First-principles data

actinium oxybromide (P4/nmm) by MACE-MPA-0 (machine-learned potential) → cell volume 139.5 Å³, number of formula units Z 2
ScPd2 (I4/mmm) by r²SCAN → cell volume 100.1 Å³, number of atoms in the cell 6
CuGeAsTe (R3m) by HSE → cell volume (hexagonal axes, Z = 3) 295.4 Å³
Ca2Ta2Ni11Pd (I4/mmm) by r²SCAN → cell volume (32 atoms) 421.5 Å³
phosphoryl nitride (Cc) by r²SCAN → cell volume (Z = 4) 150.0 Å³
C2NS2Cl3 (P-1) by r2SCAN+D4 → cell volume 330.6 Å³, number of atoms in the cell 16, volume per atom 20.66 Å³
ordered Na2Mo0.5W0.5O4 (F-43m) by LAK → cell volume (56 atoms) 741.1 Å³
ZrVCu6 (Pmm2) by MACE-MPA-0 (machine-learned potential) → cell volume (Z = 1) 108.9 Å³
KRhSe2 (R-3m) by r2SCAN+rVV10 → cell volume (hexagonal axes, Z = 3) 269.5 Å³, volume per atom 22.46 Å³
ordered YIn0.5Ga0.5AlN3 (P1) by r²SCAN → cell volume (12 atoms) 162.4 Å³
ordered BaZr0.5Ti0.5O3 (Pmm2) by rigid-ion Morse (force field) → cell volume (10 atoms) 137.7 Å³
CrW5Os2S8 (P1) by MACE-MPA-0 (machine-learned potential) → cell volume 248.9 Å³, number of formula units Z 1
Li2Ni2CoO5 (C2/m) by r2SCAN+U → cell volume 167.2 Å³, number of atoms in the cell 20
HfNb2In (P4/mmm) by PET-OMat-S (machine-learned potential) → cell volume (Z = 1) 79.45 Å³
ScAu2 (I4/mmm) by GGA-PBEsol → cell volume (6 atoms) 106.9 Å³
Be2GeSiN4 (I-4) by r²SCAN → cell volume 140.0 Å³, number of formula units Z 2
In3GaTe6 (R3) by HSE → cell volume (hexagonal axes) 934.0 Å³, number of formula units Z 3
ZrPd2Au (Fmmm) by r²SCAN → cell volume (Z = 4) 267.4 Å³, volume per atom 16.71 Å³
CsBi4Se7 (C2/m) by r2SCAN+rVV10 → cell volume 1606 Å³, number of atoms in the cell 48
ScPtZn (P-62m) by r2SCAN+D3(BJ)-ATM → cell volume (Z = 3) 153.9 Å³, volume per atom 17.09 Å³
CdNiPt3O8 (R-3m) by r2SCAN+U → cell volume (hexagonal axes) 502.7 Å³, number of atoms in the cell 39, volume per atom 12.89 Å³
HfAlSi (P-62m) by SG4 → cell volume 146.1 Å³, number of formula units Z 3
galena (lead sulphide) (Fm-3m) by AM05 → cell volume 208.0 Å³, number of atoms in the cell 8
ordered In3Se1.5S0.5 (Pm) by HISS → cell volume (10 atoms) 264.5 Å³
YCd4O(BO3)3 (Cm) by BEEF-vdW → cell volume 448.6 Å³, number of formula units Z 2
Ta6NiPt3 (Amm2) by HSE → cell volume (Z = 2) 330.3 Å³
antimony selenide bromide (P6_3mc) by r2SCAN+D3(BJ) → cell volume 179.1 Å³, number of formula units Z 2
Hg4Zn2N (P-3m1) by r²SCAN → cell volume (Z = 1) 132.8 Å³
Ca2LaCu4Ga2 (C2/m) by PET-OMat-S (machine-learned potential) → cell volume 368.3 Å³, number of formula units Z 2
Zr6Ru4In3 (I4/mmm) by GGA-PBEsol → cell volume 491.7 Å³, number of formula units Z 2, volume per atom 18.91 Å³
Ta6CN2 (P312) by PET-OMAD-S (machine-learned potential) → cell volume (9 atoms) 119.2 Å³, volume per atom 13.25 Å³
Ni3CN (Cmcm) by SevenNet-0 (machine-learned potential) → cell volume (Z = 4) 176.8 Å³, volume per atom 8.839 Å³